First-principles data

[N12] Li₇Ni₃ (#12): unit cell volume (20 atoms) = 256.9 Å³
[r2SCAN+rVV10] As₄Ba₂Li₃ (#72): conventional cell volume = 860.4 Å³, number of atoms in the cell = 36, volume per atom = 23.90 Å³
[rSCAN] Cl₄LiMgRb (#107): unit cell volume (Z = 2) = 378.8 Å³
[PBE0-1/3] cadmium telluride (#160): conventional cell volume (hexagonal axes, Z = 9) = 629.8 Å³